Calculated properties

r2SCAN gives ZrVNiB6 (Pmma) a density of 5.77 g/cm³, an energy above competing phases of 24 meV/atom, a cohesive energy of 6.44 eV/atom and a states at Fermi level of 0.34 per eV per atom.
r2SCAN gives ThAu2Ge2 (I4/mmm) a density of 12.54 g/cm³, a cohesive energy of 4.58 eV/atom and a states at Fermi level of 0.31 per eV per atom.
PBEsol gives BeHgS2 (R3m, rhombohedral) an elastic constant C13 of 53.33 GPa, an elastic constant C33 of 171.7 GPa, an elastic constant C44 of 29.57 GPa, a Poisson's ratio (Hill average) of 0.320, a longitudinal speed of sound in a polycrystal of 4.286 km/s and a transverse speed of sound in a polycrystal of 2.204 km/s.
PW91 gives a L21 Co2FeIn(110) slab (d_slab = 6.2 Å) a computed band gap of 0.00 eV.